Calculated properties

| Formula | Space group | Theory | Result |
|---|---|---|---|
| BaEuHgTe3 | Cmcm | r2SCAN+rVV10 | unit cell volume (24 atoms) 839.3 Å³; volume per atom 34.97 Å³ |
| Ti6MnCu4Cd2 | I4/mmm | DFT (r2SCAN) | volume of the conventional unit cell 395.5 Å³; number of atoms in the cell 26 |
| C6N4 (ethenetetracarbonitrile) | P-43m | rVV10 | cell volume V 132.2 Å³; number of atoms in the cell 20 |
| LaNi4Au | P-6m2 | DFT (r2SCAN) | conventional cell volume 93.30 Å³; number of formula units Z 1; volume per atom 15.55 Å³ |
| BaInP | P3m1 | PET-OMAD-S (machine-learned potential) | unit cell volume (3 atoms) 89.65 Å³ |
| wurtzite CdTe | P63mc | DFT-PBE | cell volume V 145.0 Å³; number of atoms in the cell 4 |
| Nb3CAs | Cmcm | DFT (r2SCAN) | unit-cell volume (20 atoms) 297.0 Å³ |
| V2Ru3Cu | P4/mmm | DFT-PBEsol | unit cell volume 77.43 Å³; number of formula units Z 1; volume per atom 12.91 Å³ |
| ScMnF5 | C2/c | hybrid DFT (HSE06) | cell volume V (28 atoms) 403.4 Å³ |
| SrMg2CrN4 | Pmn2_1 | DFT-PBEsol | unit-cell volume (16 atoms) 216.8 Å³ |
| K2HOBr | P2_1/m | hybrid DFT (HSE06) | unit cell volume (Z = 2) 236.1 Å³; volume per atom 23.61 Å³ |
| SrRuO3 (monostrontium ruthenate) | I4/mcm | DFT (r2SCAN) | volume of the unit cell (20 atoms) 243.8 Å³ |